{"compound": "Cu3OI", "space_group": "#221", "method": "MACE-MPA-0 (machine-learned potential)", "unit cell volume [Å³]": 78.51, "number of atoms in the cell": 5, "volume per atom [Å³]": 15.70}
{"compound": "SbPO4", "space_group": "C2/c", "method": "r2SCAN", "unit cell volume (Z = 4) [Å³]": 289.0}
{"compound": "Y4AsP2Se", "space_group": "P2/m", "method": "MS-PBEl", "unit cell volume [Å³]": 190.0, "number of formula units Z": 1}
{"compound": "LaCu2", "space_group": "#191", "method": "LDA", "unit cell volume [Å³]": 57.55, "number of formula units Z": 1, "volume per atom [Å³]": 19.18}
{"compound": "BaPbZrSnO6", "space_group": "#99", "method": "PBE", "unit cell volume [Å³]": 147.2, "number of atoms in the cell": 10}
{"compound": "monoclinic Y2MoO6", "method": "r²SCAN+U", "unit cell volume [Å³]": 917.3, "number of formula units Z": 8}
{"compound": "Y3SiN4H", "space_group": "#186", "method": "r2SCAN", "unit cell volume [Å³]": 239.9, "number of formula units Z": 2, "volume per atom [Å³]": 13.33}
{"compound": "KTlAl2O4", "space_group": "#148", "method": "r2SCAN", "unit cell volume (hexagonal axes, Z = 6) [Å³]": 699.4}